DFT results

When InN in F-43m is calculated with RPBE, the unit cell volume is 134.8 Å³ and the number of formula units Z is 4. We ran DFT (r2SCAN) on Li2MgMo6Se8 in P1 and found that its volume of the conventional unit cell (Z = 1) is 338.6 Å³. We ran DFT (r2SCAN) on InGaSb2 in Pmm2 and found that its cell volume V is 103.0 Å³ and its number of formula units Z is 1. When Ta2Nb3WC4 in Pm is calculated with DFT (r2SCAN), the volume of the unit cell is 126.2 Å³ and the number of atoms in the cell is 10. We ran HSEsol on TaIr2 in P2/m and found that its volume of the unit cell is 88.89 Å³ and its number of atoms in the cell is 6. When Cu3Sc2AlO6 in P6322 is calculated with DFT (r2SCAN), the conventional cell volume (24 atoms) is 281.5 Å³. When Mg6In2Ga in P-62m is calculated with DFT (r2SCAN), the unit cell volume (Z = 1) is 195.6 Å³. When Li2Mg8InGaO12 in C2/m is calculated with r2SCAN+rVV10, the conventional cell volume is 445.4 Å³ and the number of formula units Z is 2. We ran DFT (r2SCAN) on ThCr2Si2-type SrCo2Si2 in I4/mmm and found that its unit cell volume is 165.2 Å³ and its number of atoms in the cell is 10. We ran DFT-PBE on CoAl in R-3m and found that its unit cell volume (hexagonal axes) is 69.99 Å³ and its number of atoms in the cell is 6. We ran MACE-MPA-0 (machine-learned potential) on InAlWO6 in P-31c and found that its unit cell volume (18 atoms) is 206.0 Å³. We ran r2SCAN+rVV10 on VNCl in Pmmn and found that its unit cell volume is 92.70 Å³, its number of atoms in the cell is 6 and its volume per atom is 15.45 Å³. When BaIn4Te7 in Pmn21 is calculated with r2SCAN+rVV10, the volume of the conventional unit cell (Z = 2) is 891.8 Å³ and the volume per atom is 37.16 Å³. We ran DFT-PBEsol on BaZnGe3 in I4mm and found that its unit cell volume is 218.4 Å³, its number of atoms in the cell is 10 and its volume per atom is 21.84 Å³. We ran PET-MAD-S 1.6 (machine-learned potential) on ZrV4Mo in F-43m and found that its unit cell volume (Z = 4) is 363.0 Å³ and its volume per atom is 15.13 Å³. When Mg6PAs3 in R-3m is calculated with DFT (LDA), the conventional cell volume (hexagonal axes) is 663.6 Å³, the number of formula units Z is 3 and the volume per atom is 22.12 Å³. When Ca3Hg in Pnma is calculated with DFT (r2SCAN), the unit-cell volume is 561.6 Å³ and the number of atoms in the cell is 16. When M'-YTaO4 in P2/c is calculated with SevenNet-0+D3(BJ) (machine-learned potential), the volume of the conventional unit cell is 148.9 Å³ and the number of formula units Z is 2. We ran SOGGA on CaLaAuZn in F-43m and found that its cell volume is 384.4 Å³, its number of atoms in the cell is 16 and its volume per atom is 24.03 Å³. We ran DFT (r2SCAN) on Cs2NiO3 in Cmcm and found that its unit cell volume (Z = 4) is 531.6 Å³ and its volume per atom is 22.15 Å³. When Zn3Mo2O9 in P21/m is calculated with DFT (r2SCAN), the unit cell volume is 409.9 Å³ and the number of formula units Z is 2. When AgTaO3 in R3c is calculated with PBE0, the unit-cell volume (hexagonal axes, 30 atoms) is 364.5 Å³ and the volume per atom is 12.15 Å³. We ran DFT-PBEsol on Sr5MgSeS5 in Cm and found that its unit cell volume is 614.1 Å³ and its number of formula units Z is 2. We ran LAK on TiTaW2 in P-3m1 and found that its unit cell volume is 204.2 Å³ and its number of formula units Z is 3. When TiV3O9 in P21 is calculated with r2SCAN+U, the unit cell volume is 316.9 Å³ and the number of atoms in the cell is 26. We ran HISS on BeSe in P63/mmc and found that its volume of the unit cell is 58.27 Å³ and its number of formula units Z is 2. When LaPdBi in P63/mmc is calculated with r2SCAN+rVV10, the volume of the conventional unit cell (6 atoms) is 157.7 Å³. When NbTaO4 in Cmmm is calculated with PBE+U, the volume of the unit cell is 144.0 Å³, the number of atoms in the cell is 12 and the volume per atom is 12.00 Å³. When Y3AuAl3Si2 in P-62m is calculated with DFT (r2SCAN), the volume of the unit cell (Z = 1) is 177.8 Å³. We ran DFT (r2SCAN) on Ba3YCu4O8 in P4/mmm and found that its cell volume (Z = 3) is 721.0 Å³ and its volume per atom is 15.02 Å³. We ran DFT-PBE on Ta7N9 in P-6 and found that its cell volume (Z = 1) is 169.0 Å³. When CuNbO3 in P-1 is calculated with r2SCAN+U, the conventional cell volume (Z = 2) is 135.1 Å³ and the volume per atom is 13.51 Å³.